HSE06+BSE run on BaNbO6Ta [Cm] finished: binding energy of the lowest direct exciton = 1.132 eV, energy of the lowest bright exciton = 4.409 eV, refractive index at 589 nm with excitons = 2.073
HSE06+BSE run on Al2BaBi2O7 [R32], -2% uniaxial strain along [0001] finished: binding energy of the lowest direct exciton = 0.735 eV, energy of the lowest bright exciton = 3.889 eV, refractive index at 589 nm with excitons = 2.033
HSE06+BSE run on Ga2VPO8 [P-4] finished: binding energy of the lowest direct exciton = 2.757 eV, energy of the lowest bright exciton = 3.212 eV, refractive index at 589 nm with excitons = 1.688
HSE06+BSE run on rubidium tetrafluorozincate (Rb2ZnF4) [I4/mmm], on the lattice of Rb2CdF4 finished: binding energy of the lowest direct exciton = 1.950 eV, energy of the lowest bright exciton = 5.721 eV, refractive index at 589 nm with excitons = 1.523
HSE06+BSE run on C2H8FN4O4P [Cc], -1% uniaxial strain along [001] finished: binding energy of the lowest direct exciton = 3.015 eV, energy of the lowest bright exciton = 4.806 eV, refractive index at 589 nm with excitons = 1.696
HSE06+BSE run on AgC4N3 [Ima2] finished: binding energy of the lowest direct exciton = 1.819 eV, energy of the lowest bright exciton = 4.009 eV, refractive index at 589 nm with excitons = 2.074
HSE06+BSE run on CH7Ga3O [P-1] finished: binding energy of the lowest direct exciton = 1.169 eV, energy of the lowest bright exciton = 2.739 eV
HSE06+BSE run on AlO7ScSi2 [C2], on the lattice of LuAlSi2O7 finished: binding energy of the lowest direct exciton = 1.245 eV, energy of the lowest bright exciton = 5.112 eV, refractive index at 589 nm with excitons = 1.854
HSE06+BSE run on Ca2CdO6W [I4/m], at 6 GPa finished: binding energy of the lowest direct exciton = 0.740 eV, refractive index at 589 nm with excitons = 2.255
HSE06+BSE run on Sr3CaTa2O9 [P-3m1] finished: binding energy of the lowest direct exciton = 0.658 eV, refractive index at 589 nm with excitons = 2.133
HSE06+BSE run on C4H5BrN2O [P-1], at 2 GPa finished: binding energy of the lowest direct exciton = 1.022 eV, energy of the lowest bright exciton = 3.935 eV, refractive index at 589 nm with excitons = 1.937
HSE06+BSE run on Sc2H2ClBr3 [P3m1] finished: binding energy of the lowest direct exciton = 0.541 eV, energy of the lowest bright exciton = 3.312 eV, refractive index at 589 nm with excitons = 2.451